Calculated properties

ferroelectric orthorhombic HfO₂, Sc_Hf-Ti_Hf; HSE06 hybrid DFT (remark: some electrons of Sc_Hf–Ti_Hf(-6) may be the host's own; Sc_Hf–Ti_Hf(-6) may not be converged); E_bind (energy cost of separating the pair) for n-type limit, E_F = E_c -0.15 eV
Si, As_Si-B_Si; HSE06 hybrid DFT; E_bind (energy cost of separating the pair) for (As_Si-B_Si)⁰ formed from As_Si⁺¹ + B_Si⁻¹ 0.36 eV
beta-Ga₂O₃, Al_Ga-Ge_Ga; r2SCAN meta-GGA; E_bind (energy cost of separating the pair) for (Al_Ga-Ge_Ga)⁺¹ formed from Al_Ga⁰ + Ge_Ga⁺¹ 0.02 eV
alpha-quartz SiO₂, C_O-Kᵢ; HSE06 hybrid DFT; E_bind (energy cost of separating the pair) for E_F = E_v + E_g/2 0.71 eV; E_bind (energy cost of separating the pair) for neutral defects 4.29 eV